DFT results

| Crystal | Space group | Functional | Calculated E_gap [eV] |
|---|---|---|---|
| triclinic (BF3)(PF3) | P1 | HSE06 | 7.4 |